Simulation summary

Crystal  Space group  Method  Result
monoclinic PuScCsBr₆  C2, monoclinic  r2SCAN+rVV10  d_NN(Sc–Br) 2.67 Å; d_NN(Pu–Br) 2.92 Å; d_NN(Cs–Br) 3.54 Å
Na2FeAlSi4O12  C2  r2SCAN+U  d_NN(Si–O) 1.60 Å; d_NN(Al–O) 1.87 Å; d_NN(Fe–O) 1.93 Å; d_NN(Na–O) 2.37 Å